| Formula | Symmetry | Functional | Result |
|---|---|---|---|
| ScCa$_{2}$TaO$_{6}$ | Fm-3m | HSE06 | unit cell volume 514.2 Å³; number of formula units Z 4 |
| YCo$_{2}$Ni$_{3}$Si$_{3}$ | Cmcm | r²SCAN | conventional cell volume 477.7 Å³; number of formula units Z 4 |
| YSc$_{2}$N$_{3}$ | C2/m | PBE | volume of the unit cell 302.1 Å³; number of formula units Z 4; volume per atom 12.59 Å³ |
| NdMn6Ge6 | P6/mmm | r²SCAN | unit-cell volume (13 atoms) 194.1 Å³ |
| Zr$_{2}$Sb | I4/mmm | PBEsol | unit cell volume (12 atoms) 263.2 Å³; volume per atom 21.93 Å³ |
| cubic lead scandium tantalate | Fm-3m | SevenNet-l3i5 (machine-learned potential) | cell volume V (40 atoms) 552.4 Å³ |
| MgMnCo3Ge | P63mc | r2SCAN+rVV10 | unit cell volume 157.2 Å³; number of formula units Z 2; volume per atom 13.10 Å³ |
| Pt$_{3}$ZnPb$_{2}$ | Cmcm | HSE06 | cell volume 482.0 Å³; number of atoms in the cell 24 |
| Pd$_{4}$Ni | Fmmm | HSE06 | unit-cell volume 288.0 Å³; number of atoms in the cell 20 |
| Ba$_{4}$PBiSe | I4mm | MACE-MPA-0 (machine-learned potential) | volume of the conventional unit cell 624.7 Å³; number of formula units Z 2 |
| SbAsO3 | R3 | r2SCAN+rVV10 | unit cell volume (hexagonal axes) 275.7 Å³; number of formula units Z 3; volume per atom 18.38 Å³ |
| ordered CdAs$_{0.75}$P$_{1.25}$ | P2 | r²SCAN | unit cell volume 282.1 Å³; number of atoms in the cell 12 |
| CaGaGe | Pnma | r²SCAN | cell volume (12 atoms) 259.7 Å³ |
| SbNbTe$_{4}$ | P-6m2 | rVV10 | volume of the conventional unit cell 185.7 Å³; number of formula units Z 1 |
| TaNb$_{2}$Mo$_{3}$ | P4/mmm | r²SCAN | unit cell volume (Z = 1) 99.96 Å³ |
| PtCuAl$_{4}$ | C2/m | r²SCAN | unit-cell volume (Z = 4) 395.8 Å³; volume per atom 16.49 Å³ |